film of perovskite LaRhO3(100) on cubic LaAlO3(110)
functional: r²SCAN+rVV10 with HSE06 band edges
valence offset (film less substrate): 1.31 eV
conduction offset (film less substrate): -1.41 eV